| Crystal | Space group | Functional | Remark | Result |
|---|---|---|---|---|
| intermetallic Ti₈Co₆PdPt | #10 | PBEsol | doubtful | cell volume 214.3 Å³; number of atoms in the cell 16; volume per atom 13.39 Å³ |
| Al₂CaB₂O₇ | #155 | PET-MAD-S 1.6 (machine-learned potential) | - | cell volume (hexagonal axes) 471.8 Å³; number of atoms in the cell 36 |
| WMoC (tungsten molybdenum carbide) | #156 | PET-OMat-S (machine-learned potential) | - | cell volume (3 atoms) 37.88 Å³; volume per atom 12.63 Å³ |
| InNbPt2 | P4/mmm | SCAN+rVV10 | - | cell volume (Z = 1) 65.44 Å³; volume per atom 16.36 Å³ |
| antimonyl chloride | #129 | GAM | - | cell volume (Z = 2) 117.9 Å³; volume per atom 19.65 Å³ |
| Sr₂NiPdSe₄ (strontium nickel palladium selenide) | #12 | PBEsol | - | cell volume (16 atoms) 389.8 Å³ |
| Ni₂Pt₂Ru₃IrSi₈ | #8 | PBEsol | - | cell volume (32 atoms) 414.8 Å³; volume per atom 12.96 Å³ |
| Bi₁₃Sb₂ (bismuth antimonide) | #12 | r2SCAN+rVV10 | - | cell volume 1028 Å³; number of atoms in the cell 30 |
| Mn₂Ti₃N₅ (manganese titanium nitride) | #166 | r2SCAN+U | - | cell volume (hexagonal axes, 30 atoms) 302.7 Å³; volume per atom 10.09 Å³ |
| Ag₂CuSi (silver copper silicide) | #123 | MACE-MPA-0 (machine-learned potential) | - | cell volume 62.21 Å³; number of atoms in the cell 4 |
| vacancy-ordered double perovskite rubidium hexachlorotellurate | #225 | r2SCAN+rVV10 | - | cell volume 1045 Å³; number of atoms in the cell 36 |
| Fr2CaH4 | I4/mmm | r2SCAN | - | cell volume (Z = 2) 339.4 Å³ |
| zinc zirconate | #148 | PET-OMat-S (machine-learned potential) | - | cell volume (hexagonal axes) 360.7 Å³; number of formula units Z 6; volume per atom 12.02 Å³ |
| 1T-niobium disulphide | #164 | GFN1-xTB (tight binding) | - | cell volume (Z = 1) 45.94 Å³ |
| Zn₃MgSeTe₃ | #160 | PET-MAD-S 1.6 (machine-learned potential) | - | cell volume (hexagonal axes) 673.5 Å³; number of atoms in the cell 24; volume per atom 28.06 Å³ |
| HgTe | P3221 | LDA | - | cell volume (Z = 3) 171.5 Å³ |
| intermetallic Co₈Ir₁₅Zn₉ | #156 | r2SCAN | - | cell volume (32 atoms) 426.9 Å³; volume per atom 13.34 Å³ |
| FeCo₂B (iron cobalt boride) | #62 | PBEsol | - | cell volume (Z = 4) 146.5 Å³ |
| BeCrO4 | P3121 | r2SCAN | - | cell volume 229.0 Å³; number of formula units Z 3 |
| YSc₂AlN₄ (yttrium scandium aluminum nitride) | #139 | PET-OMAD-S (machine-learned potential) | - | cell volume 182.4 Å³; number of atoms in the cell 16 |
| TaSi₃C₄ | #160 | MACE-MPA-0 (machine-learned potential) | - | cell volume (hexagonal axes, Z = 3) 275.9 Å³ |
| Ga3AlSb4 | Amm2 | PBEsol | - | cell volume 460.3 Å³; number of formula units Z 2 |
| B2NP | P-6m2 | LDA | - | cell volume (4 atoms) 51.84 Å³; volume per atom 12.96 Å³ |
| V3MoN4 | P-6m2 | r2SCAN | - | cell volume 71.14 Å³; number of atoms in the cell 8; volume per atom 8.892 Å³ |